DFT results

Zr3NbGa2C2 (space group P3m1, no. 156)
functional: r2SCAN
phonon-induced electrical resistivity parallel to the basal plane at 300 K: 42.59 μΩ cm
c-axis resistivity due to electron-phonon scattering at 300 K: 64.19 μΩ cm
λ_ep: 0.453
mean free path of electrons at 300 K: 5.091 nm

SrCuSn3 (space group I4mm, no. 107)
functional: r2SCAN
phonon-induced electrical resistivity parallel to the basal plane at 300 K: 14.24 μΩ cm
c-axis resistivity due to electron-phonon scattering at 300 K: 91.82 μΩ cm
λ_ep: 0.441
mean free path of electrons at 300 K: 10.35 nm

Y2SiSe (space group I41/amd)
functional: PBEsol
remark: doubtful
phonon-induced electrical resistivity parallel to the basal plane at 300 K: 35.06 μΩ cm
c-axis resistivity due to electron-phonon scattering at 300 K: 33.43 μΩ cm
λ_ep: 0.147
mean free path of electrons at 300 K: 15.27 nm

AgInSn (space group P4_2/mmc, no. 131)
functional: r2SCAN
phonon-induced electrical resistivity parallel to the basal plane at 300 K: 13.63 μΩ cm
c-axis resistivity due to electron-phonon scattering at 300 K: 15.50 μΩ cm
λ_ep: 0.691
mean free path of electrons at 300 K: 7.941 nm

AlB2-type VB2 (space group P6/mmm)
functional: PBEsol
phonon-induced electrical resistivity parallel to the basal plane at 300 K: 8.196 μΩ cm
c-axis resistivity due to electron-phonon scattering at 300 K: 6.164 μΩ cm
λ_ep: 0.299
mean free path of electrons at 300 K: 10.10 nm
observed: resistivity = 16 μΩ cm, resistivity = 23 μΩ cm (AlB2 type)

Sc3TiZn4 (space group P4/mmm, no. 123)
functional: r2SCAN
phonon-induced electrical resistivity parallel to the basal plane at 300 K: 33.66 μΩ cm
c-axis resistivity due to electron-phonon scattering at 300 K: 106.8 μΩ cm
mean free path of electrons at 300 K: 3.839 nm

Pd5AuCu2 (space group I4/mmm, no. 139)
functional: r2SCAN
remark: doubtful
phonon-induced electrical resistivity parallel to the basal plane at 300 K: 7.113 μΩ cm
λ_ep: 0.250
mean free path of electrons at 300 K: 15.17 nm

ScTiRu (space group P-62m)
functional: PBEsol
remark: doubtful
phonon-induced electrical resistivity parallel to the basal plane at 300 K: 228.5 μΩ cm
c-axis resistivity due to electron-phonon scattering at 300 K: 167.6 μΩ cm
λ_ep: 1.078
mean free path of electrons at 300 K: 0.977 nm

ScIn3 (space group I4/mmm), on the lattice of YIn3
functional: r2SCAN
phonon-induced electrical resistivity parallel to the basal plane at 300 K: 22.17 μΩ cm
c-axis resistivity due to electron-phonon scattering at 300 K: 19.61 μΩ cm
λ_ep: 0.579
mean free path of electrons at 300 K: 5.609 nm

HfZr2VN4 (space group P3m1, no. 156)
functional: r2SCAN
phonon-induced electrical resistivity parallel to the basal plane at 300 K: 134.6 μΩ cm
c-axis resistivity due to electron-phonon scattering at 300 K: 67.02 μΩ cm
λ_ep: 1.050
mean free path of electrons at 300 K: 1.726 nm